MnGaGe [P4/nmm] | HSE12s (remark: other calculations of this phase find no net moment) | total magnetic moment 4.17 μB per formula unit
W2Mo3Si3 [Ibam] | GGA-PBEsol | net moment 0.00 μB/formula unit
Ti3V3Pd2 [R32] | r²SCAN | magnetic moment 0.00 μB per formula unit
Cu12Sb4S13 [I-43m] | r2SCAN-L | total magnetic moment 0.00 μB per formula unit
NiSeO3 [Pnma] | r2SCAN+U | total magnetic moment 0.00 μB per formula unit
hexagonal CdTe | r²SCAN | total spin moment per formula unit 0.00 μB
InMoN2 [P3m1] | GGA-PBEsol | total magnetic moment 0.00 μB/formula unit
ZrPd [P4/nmm] | r²SCAN | net magnetic moment 0.00 μB per formula unit
LiNbB4 [P6/mmm] | r²SCAN | magnetic moment 0.00 μB/formula unit
HfVI6 [R3] | r2SCAN+U (remark: the magnetic order is undecided) | total spin moment per formula unit 3.00 μB
HgCd2 [I4/mmm] | r²SCAN | net magnetic moment 0.00 μB per formula unit
gamma′-Fe4N [Pm-3m] | r²SCAN | total spin moment 10.8 μB/formula unit
FePtPd3Ir3 [Pmm2] | vdW-DF-cx (remark: another spin order may be lower) | net moment m per formula unit 3.45 μ_B
LaMgBeH7 [P41] | r²SCAN | net magnetic moment 0.00 μB per formula unit
Sr2IrRuFe2Ge4 [C222] | HSEsol (remark: another spin order may be lower) | magnetic moment 5.89 μB per formula unit
BiScSe3 [Pnma] | r2SCAN+rVV10 | net moment m per formula unit 0.00 μ_B
CrVO4 [C2] | r2SCAN+U | magnetic moment 0.00 μB/formula unit
MnVF8 [C2/m] | r2SCAN+U (remark: the magnetic order is undecided) | net magnetic moment 4.0 μB per formula unit
Ga3O2 [P-3m1] | r²SCAN | magnetic moment per formula unit 0.00 μB
TlFeCO4 [P4/nmm] | r2SCAN+U | magnetic moment 0.00 μB per formula unit
Sc6Ni2In [Immm] | r²SCAN | net magnetic moment 0.00 μB/formula unit
calcite-type FeBO3 [R-3c] | r2SCAN+U | net magnetic moment 0.00 μB per formula unit
Hf3SiO8 [P-43m] | r²SCAN | total magnetic moment 0.00 μB per formula unit
Ba2WO5 [Cmc21] | r²SCAN | net moment 0.00 μB/formula unit